First-principles data

According to HSE03, the MnRaSbF(100) surface in #129 (9.0 Å slab) (remark: not the ground state) has a DOS within ~0.2 eV of E_F of 0.299 states/eV per atom, a degree of spin polarisation around E_F of 74.45 % and a maximum site-projected spin moment of 4.085 μ_B.
According to PBEsol, Y₂AsBi in #129 has a DOS within ~0.2 eV of E_F of 0.253 states/eV per atom.
According to OFR2, InIr₂Ca₂ in #71 has a DOS within ~0.2 eV of E_F of 0.459 states/eV per atom.